DFT results

Compound  Space group  Theory  Result
tetragonal La₂Co₃NiSi₄  No. 115  DFT-r2SCAN  mean Bader charge (La) 1.52 e; mean Bader charge (Co) -0.46 e; mean Bader charge (Ni) -0.54 e; mean Bader charge (Si) -0.28 e
Zr2Pt2InSb  I-42d  DFT-r2SCAN  mean Bader charge (Zr) 1.75 e; mean Bader charge (Pt) -1.83 e; mean Bader charge (In) 0.21 e; mean Bader charge (Sb) -0.05 e
Ti6MoRu5  Immm  DFT-r2SCAN  mean Bader charge (Ti) 1.37 e; mean Bader charge (Mo) -0.83 e; mean Bader charge (Ru) -1.48 e
tetragonal CaSc₃Zn₄  No. 123  DFT-r2SCAN  mean Bader charge (Ca) 1.28 e; mean Bader charge (Sc) 1.43 e; mean Bader charge (Zn) -1.39 e
tetragonal Y₂Pd₃ZnGe₄  No. 115  DFT-r2SCAN  mean Bader charge (Y) 1.77 e; mean Bader charge (Pd) -0.91 e; mean Bader charge (Zn) 0.19 e; mean Bader charge (Ge) -0.25 e
tetragonal Ti₅In₂Sb  No. 139  DFT-r2SCAN  mean Bader charge (Ti) 0.69 e; mean Bader charge (In) -0.85 e; mean Bader charge (Sb) -1.76 e
monoclinic NaNb₁₃O₃₃  No. 12  DFT-r2SCAN  mean Bader charge (Na) 0.92 e; mean Bader charge (Nb) 2.88 e; mean Bader charge (O) -1.16 e
RhIrGa2  P4/mmm  DFT-r2SCAN  mean Bader charge (Rh) -0.60 e; mean Bader charge (Ir) -0.96 e; mean Bader charge (Ga) 0.78 e
monoclinic Y₄OsBr₄  No. 15  r2SCAN+rVV10  mean Bader charge (Y) 1.64 e; mean Bader charge (Os) -3.28 e; mean Bader charge (Br) -0.81 e
cubic CaLaZnSn  No. 216  DFT-r2SCAN  mean Bader charge (Ca) 1.33 e; mean Bader charge (La) 1.26 e; mean Bader charge (Zn) -0.88 e; mean Bader charge (Sn) -1.71 e
NiInZrSe3  P21/m  DFT-r2SCAN  mean Bader charge (Ni) 0.23 e; mean Bader charge (In) 0.73 e; mean Bader charge (Zr) 1.94 e; mean Bader charge (Se) -0.97 e
Co3Sn4  C2/m  DFT-r2SCAN  mean Bader charge (Co) -0.30 e; mean Bader charge (Sn) 0.22 e
monoclinic Y₆GeAs₂Te₃  No. 12  r2SCAN+rVV10  mean Bader charge (Y) 1.74 e; mean Bader charge (Ge) -2.18 e; mean Bader charge (As) -1.97 e; mean Bader charge (Te) -1.43 e
tetragonal Ir₂HfAl  No. 123  DFT-r2SCAN  mean Bader charge (Ir) -1.97 e; mean Bader charge (Hf) 1.74 e; mean Bader charge (Al) 2.21 e
tetragonal MgRhAuIn  No. 99  DFT-r2SCAN  mean Bader charge (Mg) 1.62 e; mean Bader charge (Rh) -1.15 e; mean Bader charge (Au) -1.12 e; mean Bader charge (In) 0.66 e
SrNi4P2  Cmmm  DFT-r2SCAN  mean Bader charge (Sr) 1.43 e; mean Bader charge (Ni) 0.01 e; mean Bader charge (P) -0.74 e